First-principles data

DD-RSH-CAM gives a vanadium substitutional on Si in alpha-trisilicon tetranitride (Wyckoff position 6c at (0.08, 0.51, 0)) an E_ZPL (electron capture, initial charge 0) of 4.22 eV. r2SCAN with HSE06 band edges predicts that a Si substitutional on vanadium (Si(V)) in AlVO4 (aluminum orthovanadate) (I-4, no. 82) (remark: further charges may be stable) has an E_ZPL (electron capture, initial charge 0) of 2.58 eV, an E_rel (e⁻ capture at q = 0) of 0.95 eV, an avg. phonon energy (e⁻ capture at q = 0) of 94 meV, a classical barrier for electron capture by multiphonon emission at a center of charge 0 of 0.70 eV, a luminescence peak if a centre of charge 0 captures an electron radiatively of 1.63 eV and a full width at half maximum of the emission band at 300 K for electron capture at charge 0 of 0.72 eV. r2SCAN with HSE06 band edges predicts that Pb on Si's site in α-quartz SiO2 (P3221) has a ZPL energy for hole capture by the -1 charge state of 4.62 eV, a d_FC (hole capture, initial charge state -1) of 1.23 eV, an average phonon energy ⟨ħω⟩ for hole trapping at a defect of charge -1 of 81 meV, a lower-bound estimate of the Huang–Rhys parameter S for hole trapping in charge state -1 of 15.2, a crossing-point barrier for nonradiative multiphonon hole capture by the center in charge state -1 of 2.32 eV and a PL band maximum ħω_max for radiative capture of a VBM hole in charge state -1 of 3.39 eV. r2SCAN+rVV10 with HSE06 band edges predicts that a vacant S site (Va(S)) in SrIn2S4 (strontium thioindate) (Fddd, no. 70) (32h site at (0.0, 0.09, 0.5)) (remark: further charges may be stable) has a ZPL energy for hole capture by the +1 charge state of 1.85 eV, a d_FC (hole capture, initial charge state +1) of 1.47 eV, an average phonon energy ⟨ħω⟩ for hole trapping at a defect of charge +1 of 14 meV, a lower-bound estimate of the Huang–Rhys parameter S for hole trapping in charge state +1 of 106.5 and a crossing-point barrier for nonradiative multiphonon hole capture by the center in charge state +1 of 0.02 eV. r2SCAN with HSE06 band edges gives an Al substitutional on Zn (Al(Zn)) in ZnAgPS4 (Pna21, no. 33) (remark: further charges may be stable) a ZPL energy for hole capture by the -1 charge state of 2.44 eV, a d_FC (hole capture, initial charge state -1) of 0.63 eV, an average phonon energy ⟨ħω⟩ for hole trapping at a defect of charge -1 of 33 meV, a lower-bound estimate of the Huang–Rhys parameter S for hole trapping in charge state -1 of 19.1, a crossing-point barrier for nonradiative multiphonon hole capture by the center in charge state -1 of 1.30 eV and a PL band maximum ħω_max for radiative capture of a VBM hole in charge state -1 of 1.81 eV. r2SCAN+rVV10 with HSE06 band edges predicts that a vacant Zn site (Va(Zn)) in Zn3HgSe4 (Pmn21, no. 31) (2a site at (0, 0.83, 0.49)) has an E_ZPL (electron capture, initial charge 0) of 0.88 eV, an E_rel (e⁻ capture at q = 0) of 1.38 eV, an avg. phonon energy (e⁻ capture at q = 0) of 14 meV, a lower-bound estimate of the Huang–Rhys parameter S for electron trapping in charge state 0 of 101.9 and a classical barrier for electron capture by multiphonon emission at a center of charge 0 of 0.04 eV. HSE06 gives a N substitutional on O (N(O)) in HfSiO4 (hafnium orthosilicate) (I41/amd, no. 141) an E_ZPL (electron capture, initial charge 0) of 4.67 eV, an E_rel (e⁻ capture at q = 0) of 1.40 eV, an avg. phonon energy (e⁻ capture at q = 0) of 69 meV, a lower-bound estimate of the Huang–Rhys parameter S for electron trapping in charge state 0 of 20.1, a classical barrier for electron capture by multiphonon emission at a center of charge 0 of 1.91 eV and a luminescence peak if a centre of charge 0 captures an electron radiatively of 3.27 eV. r2SCAN with HSE06 band edges predicts that a vacant Nb site (Va(Nb)) in NbMg2N3 (C2/c, no. 15) (remark: further charges may be stable) has a ZPL energy for hole capture by the -4 charge state of 1.28 eV, a d_FC (hole capture, initial charge state -4) of 0.40 eV, an average phonon energy ⟨ħω⟩ for hole trapping at a defect of charge -4 of 60 meV, a lower-bound estimate of the Huang–Rhys parameter S for hole trapping in charge state -4 of 6.6, a crossing-point barrier for nonradiative multiphonon hole capture by the center in charge state -4 of 0.48 eV and a PL band maximum ħω_max for radiative capture of a VBM hole in charge state -4 of 0.88 eV. r2SCAN with HSE06 band edges gives an interstitial H atom (H(i)) in AlSiO3 (P-31m, no. 162) an E_ZPL (electron capture, initial charge 0) of 3.44 eV, an E_rel (e⁻ capture at q = 0) of 1.48 eV, an avg. phonon energy (e⁻ capture at q = 0) of 97 meV, a lower-bound estimate of the Huang–Rhys parameter S for electron trapping in charge state 0 of 15.3, a classical barrier for electron capture by multiphonon emission at a center of charge 0 of 0.65 eV and a luminescence peak if a centre of charge 0 captures an electron radiatively of 1.96 eV. r2SCAN with HSE06 band edges gives N on O's site in orthorhombic Y2TiO5 (Pnma) (site 4c at 0.27 0.25 0.38) (remark: further charges may be stable) an E_ZPL (electron capture, initial charge 0) of 3.09 eV, an E_rel (e⁻ capture at q = 0) of 1.28 eV, an avg. phonon energy (e⁻ capture at q = 0) of 64 meV, a lower-bound estimate of the Huang–Rhys parameter S for electron trapping in charge state 0 of 20.0 and a luminescence peak if a centre of charge 0 captures an electron radiatively of 1.81 eV. r2SCAN with HSE06 band edges predicts that a Ti substitutional on Ta (Ti(Ta)) in NbTaLi2O6 (R3, no. 146) has an E_ZPL (electron capture, initial charge 0) of 4.07 eV, an E_rel (e⁻ capture at q = 0) of 1.24 eV, an avg. phonon energy (e⁻ capture at q = 0) of 59 meV, a lower-bound estimate of the Huang–Rhys parameter S for electron trapping in charge state 0 of 21.0, a classical barrier for electron capture by multiphonon emission at a center of charge 0 of 1.62 eV and a luminescence peak if a centre of charge 0 captures an electron radiatively of 2.83 eV. r2SCAN+rVV10 with HSE06 band edges gives a Cl substitutional on O (Cl(O)) in O1-nickel(IV) oxide (P-3m1, no. 164) a ZPL energy for hole capture by the 0 charge state of 1.67 eV, a d_FC (hole capture, initial charge state 0) of 0.29 eV, an average phonon energy ⟨ħω⟩ for hole trapping at a defect of charge 0 of 53 meV and a PL band maximum ħω_max for radiative capture of a VBM hole in charge state 0 of 1.38 eV. r2SCAN with HSE06 band edges gives a Cl substitutional on O (Cl(O)) in TiSi2O6 (C2/c, no. 15) (at (0.14, 0.24, 0.22), Wyckoff 8f) (remark: further charges may be stable) a ZPL energy for hole capture by the 0 charge state of 3.52 eV, a d_FC (hole capture, initial charge state 0) of 0.91 eV, an average phonon energy ⟨ħω⟩ for hole trapping at a defect of charge 0 of 89 meV, a lower-bound estimate of the Huang–Rhys parameter S for hole trapping in charge state 0 of 10.3, a crossing-point barrier for nonradiative multiphonon hole capture by the center in charge state 0 of 1.86 eV and a PL band maximum ħω_max for radiative capture of a VBM hole in charge state 0 of 2.60 eV. DD-RSH-CAM gives a Fe substitutional on Sr (Fe(Sr)) in cubic perovskite strontium titanium oxide (remark: further charges may be stable; The perfect crystal gains by a distortion that a defect or a carrier set off in another calculation, so it is probably unstable at 0 K, and these numbers are for the undistorted form) a ZPL energy for hole capture by the 0 charge state of 2.64 eV, a d_FC (hole capture, initial charge state 0) of 1.41 eV, an average phonon energy ⟨ħω⟩ for hole trapping at a defect of charge 0 of 57 meV, a crossing-point barrier for nonradiative multiphonon hole capture by the center in charge state 0 of 0.27 eV, a PL band maximum ħω_max for radiative capture of a VBM hole in charge state 0 of 1.23 eV and a luminescence band width at 300 K for capture of a hole by the defect with charge 0 of 0.75 eV. r2SCAN with HSE06 band edges gives the O self-interstitial (O(i)) in tetragonal yttrium orthoniobate (I41/a, no. 88) an E_ZPL (electron capture, initial charge 0) of 2.78 eV and an E_rel (e⁻ capture at q = 0) of 2.42 eV. HSE06 predicts that an Al substitutional on Ge (Al(Ge)) in BaGe4O9 (barium tetragermanate) (P321, no. 150) (1a site at (0, 0, 0)) (remark: The perfect crystal gains by a distortion that a defect or a carrier set off in another calculation, so it is probably unstable at 0 K, and these numbers are for the undistorted form) has an E_ZPL (electron capture, initial charge 0) of 4.25 eV, an E_rel (e⁻ capture at q = 0) of 1.38 eV, an avg. phonon energy (e⁻ capture at q = 0) of 59 meV, a lower-bound estimate of the Huang–Rhys parameter S for electron trapping in charge state 0 of 23.2, a classical barrier for electron capture by multiphonon emission at a center of charge 0 of 1.49 eV and a luminescence peak if a centre of charge 0 captures an electron radiatively of 2.87 eV. r2SCAN with HSE06 band edges predicts that O on P's site in alpha-ZnP2 (P43212) (site 8b at 0.01 0.02 0.37) has an E_ZPL (electron capture, initial charge +1) of 1.16 eV and a classical barrier for electron capture by multiphonon emission at a center of charge +1 of 0.03 eV. r2SCAN with HSE06 band edges gives a Sr-on-Mg antisite (Sr(Mg)) in double perovskite strontium magnesium molybdenum oxide (I4/m, no. 87) an E_ZPL (electron capture, initial charge +1) of 2.56 eV, an E_rel (e⁻ capture at q = +1) of 1.33 eV, an avg. phonon energy (e⁻ capture at q = +1) of 56 meV, a lower-bound estimate of the Huang–Rhys parameter S for electron trapping in charge state +1 of 23.6, a classical barrier for electron capture by multiphonon emission at a center of charge +1 of 0.28 eV and a luminescence peak if a centre of charge +1 captures an electron radiatively of 1.23 eV. r2SCAN with HSE06 band edges gives Si on N's site in Sr2(CN2)Cl2 (C2/m) (remark: further charges may be stable) an E_ZPL (electron capture, initial charge 0) of 2.05 eV, an E_rel (e⁻ capture at q = 0) of 0.73 eV, an avg. phonon energy (e⁻ capture at q = 0) of 71 meV, a classical barrier for electron capture by multiphonon emission at a center of charge 0 of 0.59 eV, a luminescence peak if a centre of charge 0 captures an electron radiatively of 1.32 eV and a full width at half maximum of the emission band at 300 K for electron capture at charge 0 of 0.57 eV. HSE06 predicts that Ga on N's site in ScGa3N4 (Cm) (site 2a at 0.31 0 0.3) (remark: further charges may be stable) has a ZPL energy for hole capture by the +1 charge state of 1.80 eV, an average phonon energy ⟨ħω⟩ for hole trapping at a defect of charge +1 of 57 meV and a luminescence band width at 300 K for capture of a hole by the defect with charge +1 of 0.49 eV. r2SCAN with HSE06 band edges gives a Ni substitutional on Cu (Ni(Cu)) in CuAlS2 (copper aluminum sulfide) (P-4m2, no. 115) an E_ZPL (electron capture, initial charge +1) of 1.93 eV, an E_rel (e⁻ capture at q = +1) of 0.21 eV, an avg. phonon energy (e⁻ capture at q = +1) of 37 meV, a lower-bound estimate of the Huang–Rhys parameter S for electron trapping in charge state +1 of 5.6, a classical barrier for electron capture by multiphonon emission at a center of charge +1 of 3.51 eV and a luminescence peak if a centre of charge +1 captures an electron radiatively of 1.72 eV. r2SCAN+rVV10 with HSE06 band edges predicts that a vacant Br site (Va(Br)) in K2SeBr6 (potassium hexabromoselenate(IV)) (P4/mnc, no. 128) (8h site at (0.21, 0.3, 0)) has an E_ZPL (electron capture, initial charge +1) of 1.25 eV and a classical barrier for electron capture by multiphonon emission at a center of charge +1 of 0.00 eV. HSE06 gives an In substitutional on Nb (In(Nb)) in B-niobia (remark: further charges may be stable) an E_ZPL (electron capture, initial charge -1) of 2.77 eV, an E_rel (e⁻ capture at q = -1) of 1.65 eV, an avg. phonon energy (e⁻ capture at q = -1) of 51 meV, a lower-bound estimate of the Huang–Rhys parameter S for electron trapping in charge state -1 of 32.3, a classical barrier for electron capture by multiphonon emission at a center of charge -1 of 0.19 eV and a luminescence peak if a centre of charge -1 captures an electron radiatively of 1.13 eV. r2SCAN+rVV10 with HSE06 band edges predicts that Al vacancy in Cs3Al2Sb3 (P21/m) (remark: further charges may be stable) has a ZPL energy for hole capture by the 0 charge state of 0.81 eV, a d_FC (hole capture, initial charge state 0) of 0.38 eV, an average phonon energy ⟨ħω⟩ for hole trapping at a defect of charge 0 of 16 meV, a lower-bound estimate of the Huang–Rhys parameter S for hole trapping in charge state 0 of 24.4, a crossing-point barrier for nonradiative multiphonon hole capture by the center in charge state 0 of 0.12 eV and a PL band maximum ħω_max for radiative capture of a VBM hole in charge state 0 of 0.43 eV.